{"compound": "orthorhombic CoOsP", "space_group": "Pnma", "method": "r2SCAN", "energy of formation [eV per atom]": -0.2}
{"compound": "orthorhombic Rb2BeTiSe4", "space_group": "Fddd", "method": "r2SCAN+rVV10", "energy of formation [eV per atom]": -1.3}
{"compound": "monoclinic Gd2Fe12P7", "space_group": "Pm", "method": "r2SCAN", "energy of formation [eV per atom]": -0.5}
{"compound": "Nb2NiSi2", "space_group": "Immm", "method": "HSE06", "energy of formation [eV per atom]": -0.8}
{"compound": "MnRu5Co6", "space_group": "Cmmm", "method": "PBEsol", "energy of formation [eV per atom]": 0.1}
{"compound": "tetragonal Ti2AlSi", "space_group": "P4/mmm", "method": "MACE-MPA-0 (machine-learned potential)", "energy of formation [eV per atom]": -0.5}
{"compound": "trigonal MnCr2O8", "space_group": "P-3", "method": "r2SCAN+rVV10", "energy of formation [eV per atom]": -1.8}
{"compound": "monoclinic La2ZnRhSe6", "space_group": "P21/c", "method": "r2SCAN+rVV10", "energy of formation [eV per atom]": -1.4}
{"compound": "monoclinic Cs3PbSb3", "space_group": "Cm", "method": "LAK", "remark": "doubtful: it includes the strain energy of another functional's geometry", "energy of formation [eV per atom]": -0.5}
{"compound": "VWGe4", "space_group": "C2/m", "method": "PET-OMAD-S (machine-learned potential)", "energy of formation [eV per atom]": -0.1}
{"compound": "Mg2SnSiN4", "space_group": "I-42m", "method": "PET-OMAD-S (machine-learned potential)", "energy of formation [eV per atom]": -0.8}
{"compound": "orthorhombic iridium(III) sulfide (Ir2S3)", "space_group": "Pbcn", "method": "r2SCAN", "energy of formation [eV per atom]": -0.5, "experiment": "formation enthalpy -234 kJ/mol, or -0.485 eV/atom"}
{"compound": "orthorhombic La2AgAu3Si4", "space_group": "C222", "method": "PET-OMat-S (machine-learned potential)", "energy of formation [eV per atom]": -0.6}
{"compound": "orthorhombic Cu2SnSeTe2", "space_group": "Cmc21", "method": "r2SCAN", "energy of formation [eV per atom]": -0.2}
{"compound": "rhombohedral InAl4Sb4As", "space_group": "R3m", "method": "r2SCAN+rVV10", "energy of formation [eV per atom]": -0.3}
{"compound": "monoclinic NbW2Se6", "space_group": "Cm", "method": "rVV10", "energy of formation [eV per atom]": -0.6}